DFT results

Cd₂SiGeP₄ (I-4)
functional: DFT (PBEsol)
one-third of the trace of the high-frequency dielectric tensor: 11.86
average linear CTE at 300 K: 4.647 ppm/°C
Grüneisen constant γ at 300 K: 0.645
isobaric heat capacity C_p at T = 300 K: 174.96 J/(mol K)
entropy S at T = 298.15 K: 229.60 J/(mol K)
long-wavelength index of refraction (isotropic average): 3.444